Calculated properties

## Ba2NiP (R3m), (11-20) surface, 6.1 Å film
PBEsol+DMFT results
electronic specific heat coefficient: 8.296 mJ/(mol K²)

## trigonal Br9Cu2PdRb3 (P-3m1)
r2SCAN+rVV10 results
energy above the hull (EAH): 0.0 meV/atom
cohesive energy: 2.98 eV atom⁻¹
N(EF): 0.27 per eV per atom
Sommerfeld parameter γ from the bare DOS at EF: 9.6 mJ/(mol K²)
density: 4.95 g/cm^3

## SrTiB4 (Cmmm)
PBEsol+DMFT results
remark: doubtful: the k-mesh, or the interpolation on it, may be too coarse
electronic specific heat coefficient: 5.556 mJ/(mol K²)

## monoclinic Cr3CuO16P4 (Pm)
r2SCAN+U results
phonon contribution to the entropy (T = 50 K): 10 J/(mol K)
phonon contribution to the entropy (T = 100 K): 60 J/(mol K)
phonon contribution to the entropy (T = 200 K): 199 J/(mol K)
phonon contribution to the entropy (T = 298 K): 331 J/(mol K)
phonon contribution to the entropy (T = 600 K): 650 J/(mol K)
phonon contribution to the entropy (T = 1000 K): 929 J/(mol K)

## tetragonal Al5Co4Pt (P4/mmm)
r2SCAN meta-GGA results
energy above the hull (EAH): 29 meV/atom
cohesive energy: 4.88 eV atom⁻¹
N(EF): 0.26 per eV per atom
Sommerfeld parameter γ from the bare DOS at EF: 6.1 mJ/(mol K²)
density: 7.80 g/cm^3
formation energy per atom including spin-orbit coupling: -0.618 eV atom⁻¹

## BaLa2Mn3O9 (P-3c1)
r2SCAN+U results
energy above the hull (EAH): 3 meV/atom
N(EF): 0.06 per eV per atom
Sommerfeld parameter γ from the bare DOS at EF: 2.2 mJ/(mol K²)
density: 6.68 g/cm^3

## hexagonal Pb3SbZr5 (P6_3/mcm)
r2SCAN meta-GGA results
energy above the hull (EAH): 0.0 meV/atom
cohesive energy: 4.88 eV atom⁻¹
N(EF): 0.41 per eV per atom
Sommerfeld parameter γ from the bare DOS at EF: 8.82 mJ/(mol K²)
density: 9.57 g/cm^3
formation energy per atom including spin-orbit coupling: -0.512 eV atom⁻¹

## tetragonal GaIrMn2 (P4/mmm)
r2SCAN meta-GGA results
energy above the hull (EAH): 0.0 meV/atom
cohesive energy: 4.53 eV atom⁻¹
N(EF): 0.50 per eV per atom
Sommerfeld parameter γ from the bare DOS at EF: 4.72 mJ/(mol K²)
density: 11.03 g/cm^3
formation energy per atom including spin-orbit coupling: -0.415 eV atom⁻¹